When the Pt-Ni-Cu compound Pt₄NiCu₄ (space group I4/mmm, no. 139) is calculated with DFT-PBEsol, the bulk modulus is 225 GPa. We ran DFT-PBEsol on Hf₂AsTe₂ (space group R3̄m, no. 166) and found that its bulk modulus is 41 GPa. When TlVF6 (space group R-3) (on the lattice of TlCrF6) is calculated with DFT-PBEsol, the bulk modulus is 42 GPa. We ran DFT-PBEsol on Hg₂Zn₄SeTe₅ (space group P3m1, no. 156) and found that its bulk modulus is 48 GPa. When AsP (space group P3m1, no. 156) is calculated with r2SCAN+D4, the bulk modulus is 29 GPa. When TbRuAsO (space group P4/nmm) is calculated with DFT-r2SCAN, the bulk modulus is 116 GPa. We ran DFT-r2SCAN on Ti₃CoIr₂GaAl₂ (space group Amm2, no. 38) and found that its bulk modulus is 186 GPa. We ran DFT-r2SCAN on Sc2NiGeSi (space group C2/m) and found that its bulk modulus is 120 GPa. We ran r2SCAN+rVV10 on Ca2YScTe4 (space group P2/m) and found that its bulk modulus is 54 GPa. When HfTaTe4 (space group C2/m) is calculated with r2SCAN+rVV10, the bulk modulus is 31 GPa. We ran DFT (LDA) on Hf₂N₂Se (space group P6₃/mmc, no. 194) and found that its bulk modulus is 183 GPa. We ran DFT-r2SCAN on Hf2VCo3 (space group R-3m) and found that its bulk modulus is 200 GPa.